Within r2SCAN with HSE06 band edges, the Pr<sub>Na</sub> defect in ReNa<sub>3</sub>Rb<sub>2</sub>O<sub>6</sub> (C2/m) (site 4h at 0 0.17 0.5) (remark: further charges may be stable) is found to have a ZPL (h⁺ capture at q = +1) of 2.14 eV, a d<sub>FC</sub> (hole capture, initial charge state +1) of 0.94 eV, a mean phonon energy ħω for hole capture at q = +1 of 71 meV, a Huang–Rhys factor (lower bound) for hole capture in the +1 charge state of 13.2, a classical activation barrier to radiationless hole capture at a centre of charge +1 of 0.39 eV and an emission maximum assuming radiative hole capture by a center of charge +1 of 1.20 eV.
Within r2SCAN with HSE06 band edges, the Va<sub>Pr</sub> defect in praseodymium indate (Pnma) is found to have a zero-phonon energy for electron capture at a centre of charge -2 of 2.59 eV, a structural relaxation energy after a defect of charge -2 captures an electron of 1.04 eV, a mean phonon energy ħω for electron capture at q = -2 of 43 meV, a Huang–Rhys factor (lower bound) for electron capture in the -2 charge state of 24.1, a classical nonradiative multiphonon (NMP) barrier for electron capture in charge state -2 of 0.58 eV and an emission maximum assuming radiative electron capture by a center of charge -2 of 1.55 eV.
Within r2SCAN with HSE06 band edges, the Ti<sub>i</sub> defect in 4H-silicon carbide is found to have a ZPL (h⁺ capture at q = +1) of 1.96 eV, a d<sub>FC</sub> (hole capture, initial charge state +1) of 0.39 eV, a mean phonon energy ħω for hole capture at q = +1 of 91 meV, a Huang–Rhys factor (lower bound) for hole capture in the +1 charge state of 4.3, a classical activation barrier to radiationless hole capture at a centre of charge +1 of 1.62 eV and an emission maximum assuming radiative hole capture by a center of charge +1 of 1.58 eV.
Within r2SCAN+rVV10 with HSE06 band edges, Ni on Mg's site in Mg2CdSeS2 (Cmc21) is found to have a zero-phonon energy for electron capture at a centre of charge +1 of 2.70 eV, a structural relaxation energy after a defect of charge +1 captures an electron of 0.40 eV, a mean phonon energy ħω for electron capture at q = +1 of 34 meV, a Huang–Rhys factor (lower bound) for electron capture in the +1 charge state of 11.8, a classical nonradiative multiphonon (NMP) barrier for electron capture in charge state +1 of 3.31 eV and an emission maximum assuming radiative electron capture by a center of charge +1 of 2.30 eV.
Within r2SCAN+rVV10 with HSE06 band edges, the I<sub>Se</sub> defect in Ga<sub>2</sub>SbSe<sub>4</sub> (P4/nnc) is found to have a ZPL (h⁺ capture at q = -3) of 1.55 eV, a d<sub>FC</sub> (hole capture, initial charge state -3) of 0.21 eV, a mean phonon energy ħω for hole capture at q = -3 of 18 meV, a Huang–Rhys factor (lower bound) for hole capture in the -3 charge state of 11.4, a classical activation barrier to radiationless hole capture at a centre of charge -3 of 2.13 eV and an emission maximum assuming radiative hole capture by a center of charge -3 of 1.34 eV.
Within r2SCAN with HSE06 band edges, K on Ba's site in Ba7Zr(BO3)6 (R-3) (site 18f at 0.04 0.47 0.31) (remark: further charges may be stable) is found to have a zero-phonon energy for electron capture at a centre of charge 0 of 4.32 eV, a structural relaxation energy after a defect of charge 0 captures an electron of 1.25 eV, a mean phonon energy ħω for electron capture at q = 0 of 80 meV, a Huang–Rhys factor (lower bound) for electron capture in the 0 charge state of 15.5, a classical nonradiative multiphonon (NMP) barrier for electron capture in charge state 0 of 1.89 eV and an emission maximum assuming radiative electron capture by a center of charge 0 of 3.07 eV.
Within r2SCAN+rVV10 with HSE06 band edges, the Cl<sub>O</sub> defect in zirconium molybdate (C2/m) (site 4i at 0.39 0 0.63) is found to have a ZPL (h⁺ capture at q = 0) of 3.38 eV, a d<sub>FC</sub> (hole capture, initial charge state 0) of 0.99 eV, a mean phonon energy ħω for hole capture at q = 0 of 83 meV, a Huang–Rhys factor (lower bound) for hole capture in the 0 charge state of 11.9, a classical activation barrier to radiationless hole capture at a centre of charge 0 of 1.43 eV and an emission maximum assuming radiative hole capture by a center of charge 0 of 2.39 eV.
The F<sub>Se</sub> defect in orthorhombic silicon diselenide (Ibam) was studied in r2SCAN+rVV10 with HSE06 band edges, where its zero-phonon energy for electron capture at a centre of charge +1 equals 1.48 eV.
Within r2SCAN+rVV10 with HSE06 band edges, P on Hg's site in Na4HgP2 (R-3m) is found to have a zero-phonon energy for electron capture at a centre of charge +1 of 1.13 eV, a structural relaxation energy after a defect of charge +1 captures an electron of 0.49 eV, a mean phonon energy ħω for electron capture at q = +1 of 36 meV, a Huang–Rhys factor (lower bound) for electron capture in the +1 charge state of 13.7, a classical nonradiative multiphonon (NMP) barrier for electron capture in charge state +1 of 0.21 eV and an emission maximum assuming radiative electron capture by a center of charge +1 of 0.64 eV.
Within r2SCAN with HSE06 band edges, the Va<sub>O</sub> defect in Y<sub>2</sub>OS<sub>2</sub> (P2<sub>1</sub>/c) (remark: further charges may be stable) is found to have a ZPL (h⁺ capture at q = +1) of 1.79 eV, a d<sub>FC</sub> (hole capture, initial charge state +1) of 0.72 eV, a mean phonon energy ħω for hole capture at q = +1 of 31 meV, a Huang–Rhys factor (lower bound) for hole capture in the +1 charge state of 23.5, a classical activation barrier to radiationless hole capture at a centre of charge +1 of 0.41 eV and an emission maximum assuming radiative hole capture by a center of charge +1 of 1.08 eV.
Within r2SCAN with HSE06 band edges, the N<sub>Ga</sub> defect in ordered Sc<sub>0.125</sub>Ga<sub>0.875</sub>N (Cm) (site 4b at 0.34 0.25 0.17) (remark: further charges may be stable) is found to have a zero-phonon energy for electron capture at a centre of charge +1 of 1.71 eV, a structural relaxation energy after a defect of charge +1 captures an electron of 1.28 eV, a mean phonon energy ħω for electron capture at q = +1 of 38 meV, a Huang–Rhys factor (lower bound) for electron capture in the +1 charge state of 34.0 and a classical nonradiative multiphonon (NMP) barrier for electron capture in charge state +1 of 0.04 eV.
The Va<sub>Be</sub> defect in beryllium oxide (P4<sub>2</sub>/mnm) was studied in r2SCAN with HSE06 band edges, where its zero-phonon energy for electron capture at a centre of charge -1 equals 5.72 eV, its structural relaxation energy after a defect of charge -1 captures an electron equals 1.40 eV, its mean phonon energy ħω for electron capture at q = -1 equals 112 meV, its Huang–Rhys factor (lower bound) for electron capture in the -1 charge state equals 12.6, its classical nonradiative multiphonon (NMP) barrier for electron capture in charge state -1 equals 3.31 eV and its emission maximum assuming radiative electron capture by a center of charge -1 equals 4.31 eV.